Calculated properties

Q: What does DFT (r2SCAN) give for TiHfSrBaO6 (space group F-43m)?
A: The net moment is 0.00 μB/formula unit.

Task: estimate the r2SCAN+U result for Mo2FeKO8 (space group P-3m1).
Answer: net moment 0.00 μB/formula unit

Task: estimate the DFT (r2SCAN) result for MgAgNaGeO4 (space group Pc).
Answer: net moment 0.00 μB/formula unit

Task: estimate the DFT (PBE) result for PtRuMn6N2 (space group P4/mmm) (remark: doubtful; another spin order may be lower).
Answer: net moment 12.09 μB/formula unit

Q: What does LAK give for hexagonal AlCe3 (remark: in its own antiferromagnetic order)?
A: The net moment is 0.00 μB/formula unit.

Task: estimate the DFT (r2SCAN) result for Ir2CoTe6 (space group C2/m).
Answer: net moment 0.58 μB/formula unit

Task: estimate the r2SCAN+U result for Li2CrSnF6 (space group P1).
Answer: net moment 0.00 μB/formula unit

Task: estimate the HSEsol result for Ba2SiSe4 (space group P21/m).
Answer: net moment 0.00 μB/formula unit